Calculated properties

Formula  Space group  Theory  Result
KCu2HfBr8  P-1, No. 2  r2SCAN+rVV10  conventional cell volume 359.3 Å³; number of formula units Z 1; volume per atom 29.94 Å³
ordered Rb0.5K0.5Au2  F-43m, No. 216  DFT-r2SCAN  conventional cell volume 558.0 Å³; number of atoms in the cell 24
defect chalcopyrite mercury gallium telluride  -  PBEsol+D3(BJ)  conventional cell volume (Z = 2) 413.9 Å³; volume per atom 29.57 Å³
TlGaF4  I-4m2, No. 119  DFT-r2SCAN  conventional cell volume 208.0 Å³; number of formula units Z 2; volume per atom 17.33 Å³
TaV4N5  P-6m2, No. 187  DFT-PBEsol  conventional cell volume 88.73 Å³; number of atoms in the cell 10
ordered Cd0.6Hg0.4Se0.6Te0.4  Cm, No. 8  HISS+SOC  conventional cell volume (20 atoms) 615.0 Å³; volume per atom 30.75 Å³
Sn3GeO4  R3, No. 146  rMS-RPBEl  conventional cell volume (hexagonal axes) 427.3 Å³; number of formula units Z 3; volume per atom 17.80 Å³
Nb2S5  Pmma, No. 51  r2SCAN+rVV10  conventional cell volume 833.7 Å³; number of atoms in the cell 42
Cd4P2Se  P-6m2, No. 187  DFT (LDA)  conventional cell volume (7 atoms) 185.5 Å³
Cu2CoI4  Fmm2, No. 42  MACE-MPA-0 (machine-learned potential)  conventional cell volume (Z = 4) 889.2 Å³
GdAuOSe  P4/nmm, No. 129  DFT-r2SCAN  conventional cell volume (8 atoms) 148.8 Å³; volume per atom 18.60 Å³
IrPtGe2  Pmc2_1, No. 26  MACE-MPA-0 (machine-learned potential)  conventional cell volume (Z = 2) 130.4 Å³
eta-AuSn4  Ccce, No. 68  PET-MAD-S 1.6 (machine-learned potential)  conventional cell volume 511.7 Å³; number of formula units Z 4; volume per atom 25.58 Å³
TaNb2Mo2  Cmcm, No. 63  DFT-r2SCAN  conventional cell volume (Z = 4) 338.2 Å³
V3CP  Cmcm  DFT-r2SCAN  conventional cell volume (20 atoms) 223.6 Å³
Li3GaGe2  Cmcm, No. 63  r2SCAN+rVV10  conventional cell volume (24 atoms) 391.0 Å³